DFT results

orthorhombic TiPo2O6 in #41; HSE06, of the electrons alone, at long wavelengths; index of refraction: 2.384; birefringence Δn: 0.196
triclinic Al2MgSi6O16 in #1, n-type conduction; r2SCAN + spin-orbit coupling; 300 K Seebeck coefficient when doped to 1e+18 carriers per cubic centimeter: -412 μV K⁻¹; 300 K Seebeck coefficient when doped to 1e+19 carriers per cubic centimeter: -221 μV K⁻¹; 300 K Seebeck coefficient when doped to 1e+20 carriers per cubic centimeter: -72 μV K⁻¹
trigonal Zn4Cd2S3Se3 in #156; WC; theoretical direct band gap: 0.569 eV
orthorhombic Al3AgSc4 in #47; r2SCAN meta-GGA; cell length a: 3.403 Å; b-axis lattice constant: 4.784 Å; cell parameter along the c axis: 9.588 Å
monoclinic C10H21Br2N3 in #4; r2SCAN+rVV10; shear modulus μ: 4.3 GPa; Young's modulus of elasticity: 11.5 GPa; Poisson's ratio (μ): 0.33; D_calc: 1.64 g/cm^3; bulk modulus under hydrostatic loading: 11.0 GPa; A^U: 0.67
BaCdS2 in Pnma, (001) surface, 6.9 Å film; DFT (PBEsol); mean nearest-neighbour distance: 2.601 Å; film thickness (nucleus to nucleus): 6.095 Å; minimum interatomic distance: 2.441 Å
triclinic V3Ta2Al5O14N2 in #1; HSE06 hybrid DFT; theoretical minimum direct band gap: 2.65 eV; D_calc: 5.95 g/cm^3; formation energy with respect to competing phases: 114 meV atom⁻¹
CsZnSbBr5Cl in P1; DFT-LDA; theoretical band gap: 2.89 eV
tetragonal NiMoTi2 in #123; r2SCAN meta-GGA; lowest zone-center optical phonon frequency (negative if imaginary): 110.2 cm^-1
triclinic W6AgLa6Ca2Ba6O36 in #2; r2SCAN+U+rVV10; D_calc: 7.31 g/cm^3; formation energy with respect to competing phases: 19 meV atom⁻¹
hexagonal CuY3GeS7 in #173; r2SCAN meta-GGA; upper bound on the polarization switching barrier: 320 meV atom⁻¹; upper limit on the depth of the polar energy well: 249 meV atom⁻¹; upper bound on the ideal switching field: 288 MV/cm; energy of the nonpolar reference structure relative to the polar phase: 249 meV atom⁻¹
orthorhombic Cd2Zn2S2SeTe in #39; GAM; theoretical band gap: 0.77 eV
Ga2Te5 in C2/m; r2SCAN+rVV10; stiffness matrix element C46: -2.8 GPa
monoclinic Rh6Ti5Ge in #10; r2SCAN meta-GGA; (ρλ)_max (worst transport axis): 49.9 ×10⁻¹⁶ Ω m²
trigonal PbSi5C4Ge2 in #156; HSEsol; electronic DOS in a window of about ±0.4 eV centered on the Fermi energy: 0.106 states/eV per atom
orthorhombic AlNi2 in #62; EAM (force field) (remark: doubtful: it relaxed to a cell whose proportions differ from the given one's by over 8%); average volume per atom: 12.6 Å³ per atom
rhombohedral MnNiCa3O6 in #167; r2SCAN+U; ab-plane effective electron mass: 4.1 m_0; c-axis electron effective mass: 4.8 m_0
tetragonal Al4Co6NbTa in #139; r2SCAN meta-GGA; electronic DOS in a window of about ±0.4 eV centered on the Fermi energy: 0.505 states/eV per atom; max. Γ phonon freq. (computed cell): 410.8 cm^-1; mixing enthalpy with respect to P4/mmm NbCo3Al2 and P4/mmm TaCo3Al2: 0.246 meV atom⁻¹
Tb3Si2O6Cl5 in C2/m; r2SCAN meta-GGA; m*h,b: 3.3 m_0; hole effective mass at 8 degrees from the crystallographic c direction: 5.0 m_0; hole mass 8° off the bc-plane normal: 15 m_0
orthorhombic Rb2Cs4C32Te9 in #25; r2SCAN+rVV10; enthalpy of formation: -0.25 eV atom⁻¹
tetragonal Ag2SrSb2 in #129; r2SCAN+rVV10; bandwidth of hyperbolic dispersion: 0.88 eV; mean interband ε″ (800–2500 nm): 11
monoclinic AuS in #12; r2SCAN+rVV10 shifted to the HSE06 gap; theoretical E_onset − Eg: 0.93 eV; energy at which direct absorption first reaches 10 per micrometre: 1.99 eV; coefficient of direct absorption for 589 nm light: 14 per μm; ideal solar cell efficiency for a 0.5 μm thick absorber with direct absorption only: 10.2 %
monoclinic CsGeH3 in #11; r2SCAN+rVV10; D_calc: 3.32 g/cm^3; formation energy with respect to competing phases: -83 meV atom⁻¹; cohesive energy of the solid: 2.59 eV atom⁻¹
Nb6AgHg3 in Amm2; HSE06 hybrid DFT; electronic DOS in a window of about ±0.4 eV centered on the Fermi energy: 0.417 states/eV per atom; mixing enthalpy with respect to I4/mmm Nb3Ag2 and I4/mmm Nb3Hg2: -18.51 meV atom⁻¹
GaAs, Zn-on-Ga substitution paired with a Ga monovacancy; HSE06 hybrid DFT (remark: Zn_Ga–v_Ga can rearrange into a lower defect; v_Ga can rearrange into a lower defect); E_bind for Fermi energy at mid-gap (> 0 is attractive): -0.30 eV; E_bind for Fermi energy at the conduction band edge (> 0 is attractive): -0.84 eV
tetragonal Sn2Ni2La in #129; r2SCAN meta-GGA; net spin moment: 0.00 μB/atom
triclinic Cu5Pt6 in #2; r2SCAN meta-GGA; theoretical band gap: 0.00 eV
orthorhombic Bi2Co2NbSc in #31; r2SCAN meta-GGA; number of electrons in occupied 3d states per Sc atom: 2.0; scandium 3d band centre (filled states only, valence band top at zero): -1.71 eV; number of electrons in occupied 4d states per Nb atom: 4.3; niobium 4d band centre (filled states only, valence band top at zero): -2.23 eV; number of electrons in occupied 3d states per Co atom: 8.1; cobalt 3d band centre (filled states only, valence band top at zero): -1.40 eV
orthorhombic CoCs3I5 in #62; r2SCAN+U+rVV10; energy above the hull (EAH): 0.0 meV atom⁻¹; D_calc: 4.37 g/cm^3; E_form (SOC): -1.313 eV atom⁻¹
hexagonal Ga2AuAgO4 in #187; r2SCAN meta-GGA; average self-force constant of Ag: 141 N/m; average self-force constant of Au: 178 N/m; average self-force constant of Ga: 264 N/m; average self-force constant of O: 223 N/m
hexagonal AlInO3 in #194, O self-interstitial, at the defect's most favorable μ limit; r2SCAN with HSE06 band edges (remark: further charges may be stable); defect formation energy at the valence band maximum (q = 0): 3.35 eV; defect formation energy at the valence band maximum (q = -1): 5.96 eV; defect formation energy at the valence band maximum (q = -2): 8.61 eV
orthorhombic Zn3La3Si2 in #63; r2SCAN meta-GGA; electric field gradient Vzz at Si: 1.64 ×10²¹ V/m²; asymmetry parameter of the electric field gradient at Si: 0.88